Q: What does r²SCAN give for CaMgC (Pnma, #62)?
A: The conventional cell volume (12 atoms) is 220.4 Å³ and the volume per atom is 18.37 Å³.

Task: estimate the PBEsol result for Al$_3$PNSb (P3m1, #156).
Answer: cell volume V 227.5 Å³, number of formula units Z 2 and volume per atom 18.96 Å³